First-principles data

La2PtAu [Pmc21]; r2SCAN; energy above hull 11 meV/atom; cohesive energy 5.32 eV/atom; states at Fermi level 0.81 per eV per atom; unenhanced Sommerfeld coefficient 7.60 mJ/(mol K²); density 10.53 g/cm³; formation energy with spin-orbit coupling -1.074 eV/atom
Cu2OI [I-42d]; r2SCAN; energy above hull 141 meV/atom; cohesive energy 3.32 eV/atom; states at Fermi level 0.48 per eV per atom; unenhanced Sommerfeld coefficient 4.52 mJ/(mol K²); density 6.27 g/cm³; formation energy with spin-orbit coupling -0.350 eV/atom
CaPd4GaSn2 [R-3m]; r2SCAN; energy above hull 85 meV/atom; cohesive energy 4.09 eV/atom; states at Fermi level 0.38 per eV per atom; unenhanced Sommerfeld coefficient 7.20 mJ/(mol K²); density 8.46 g/cm³; formation energy with spin-orbit coupling -0.608 eV/atom
LaPtAsO [P4/nmm]; r2SCAN; energy above hull 46 meV/atom; cohesive energy 5.87 eV/atom; states at Fermi level 0.35 per eV per atom; unenhanced Sommerfeld coefficient 3.28 mJ/(mol K²); density 9.39 g/cm³; formation energy with spin-orbit coupling -2.025 eV/atom
Y2Co2SnC [Immm]; r2SCAN; energy above hull 120 meV/atom; cohesive energy 5.15 eV/atom; states at Fermi level 0.62 per eV per atom; unenhanced Sommerfeld coefficient 8.76 mJ/(mol K²); density 6.52 g/cm³; formation energy with spin-orbit coupling -0.389 eV/atom
Ta2NbRu3 [Pmma]; r2SCAN; energy above hull 47 meV/atom; cohesive energy 7.22 eV/atom; states at Fermi level 0.51 per eV per atom; unenhanced Sommerfeld coefficient 7.14 mJ/(mol K²); density 13.33 g/cm³; formation energy with spin-orbit coupling -0.349 eV/atom
MgZrPd4Zn2 [P4/mmm]; r2SCAN; energy above hull 25 meV/atom; cohesive energy 4.00 eV/atom; states at Fermi level 0.43 per eV per atom; unenhanced Sommerfeld coefficient 8.16 mJ/(mol K²); density 8.98 g/cm³
L21 Ru2VSi; r2SCAN; energy above hull 0.0 meV/atom; cohesive energy 6.13 eV/atom; states at Fermi level 0.51 per eV per atom; unenhanced Sommerfeld coefficient 4.84 mJ/(mol K²); density 9.11 g/cm³
La3Pd7Ge4 [C2/m]; r2SCAN; energy above hull 34 meV/atom; cohesive energy 4.85 eV/atom; states at Fermi level 0.48 per eV per atom; unenhanced Sommerfeld coefficient 16.0 mJ/(mol K²); density 8.97 g/cm³
CaPd8Ga4 [I4/mmm]; r2SCAN; energy above hull 64 meV/atom; cohesive energy 4.20 eV/atom; states at Fermi level 0.31 per eV per atom; unenhanced Sommerfeld coefficient 9.5 mJ/(mol K²); density 9.48 g/cm³
Co4AlGe3 [R3]; r2SCAN; energy above hull 54 meV/atom; cohesive energy 4.43 eV/atom; states at Fermi level 0.20 per eV per atom; unenhanced Sommerfeld coefficient 3.84 mJ/(mol K²); density 8.22 g/cm³
HgSn2Bi2 [P4/mbm]; r2SCAN+rVV10; energy above hull 153 meV/atom; cohesive energy 2.40 eV/atom; states at Fermi level 0.44 per eV per atom; unenhanced Sommerfeld coefficient 5.20 mJ/(mol K²); density 9.52 g/cm³; formation energy with spin-orbit coupling 0.159 eV/atom
Y6N5F [C2/m]; r2SCAN; energy above hull 17 meV/atom; cohesive energy 6.24 eV/atom; states at Fermi level 0.21 per eV per atom; unenhanced Sommerfeld coefficient 5.9 mJ/(mol K²); density 5.86 g/cm³
PrMn2Ge2 [I4/mmm]; r2SCAN; energy above hull 0.0 meV/atom; states at Fermi level 0.45 per eV per atom; unenhanced Sommerfeld coefficient 5.25 mJ/(mol K²); density 6.83 g/cm³; net moment without 4f moments 0.00 μB per formula unit
Ba4MgIn3 [P4/mmm]; r2SCAN; energy above hull 62 meV/atom; cohesive energy 2.55 eV/atom; states at Fermi level 0.60 per eV per atom; unenhanced Sommerfeld coefficient 11.28 mJ/(mol K²); density 4.82 g/cm³
FePd6Pt5 [Immm]; r2SCAN; energy above hull 23 meV/atom; cohesive energy 4.91 eV/atom; states at Fermi level 1.00 per eV per atom; unenhanced Sommerfeld coefficient 28.3 mJ/(mol K²); density 15.52 g/cm³; formation energy with spin-orbit coupling -0.103 eV/atom
Sc3Ag8 [C2/m]; r2SCAN; energy above hull 48 meV/atom; cohesive energy 3.38 eV/atom; states at Fermi level 0.47 per eV per atom; unenhanced Sommerfeld coefficient 12.1 mJ/(mol K²); density 8.29 g/cm³
TmCo2Si2 [I4/mmm]; r2SCAN; energy above hull 0.0 meV/atom; states at Fermi level 0.40 per eV per atom; unenhanced Sommerfeld coefficient 4.70 mJ/(mol K²); density 8.11 g/cm³
Mn5Ga [Cmmm]; r2SCAN; energy above hull 16 meV/atom; cohesive energy 3.26 eV/atom; states at Fermi level 0.51 per eV per atom; unenhanced Sommerfeld coefficient 7.20 mJ/(mol K²); density 6.51 g/cm³
Sc2PtIn [P4/mmm]; r2SCAN; energy above hull 52 meV/atom; cohesive energy 4.96 eV/atom; states at Fermi level 0.69 per eV per atom; unenhanced Sommerfeld coefficient 6.52 mJ/(mol K²); density 8.23 g/cm³; formation energy with spin-orbit coupling -0.910 eV/atom
La2Ni4PdGe3 [P-4m2]; r2SCAN; energy above hull 38 meV/atom; cohesive energy 4.85 eV/atom; states at Fermi level 0.73 per eV per atom; unenhanced Sommerfeld coefficient 17.3 mJ/(mol K²); density 8.10 g/cm³
Ni6Cu3Zn [Cm]; r2SCAN; energy above hull 97 meV/atom; cohesive energy 4.06 eV/atom; states at Fermi level 0.82 per eV per atom; unenhanced Sommerfeld coefficient 19.4 mJ/(mol K²); density 9.08 g/cm³
Zr4RhZn [I422]; r2SCAN; energy above hull 17 meV/atom; cohesive energy 5.34 eV/atom; states at Fermi level 0.91 per eV per atom; unenhanced Sommerfeld coefficient 12.84 mJ/(mol K²); density 7.48 g/cm³
FeAu5 [P-62m]; r2SCAN; energy above hull 64 meV/atom; cohesive energy 3.57 eV/atom; states at Fermi level 0.38 per eV per atom; unenhanced Sommerfeld coefficient 5.34 mJ/(mol K²); density 17.07 g/cm³; formation energy with spin-orbit coupling 0.052 eV/atom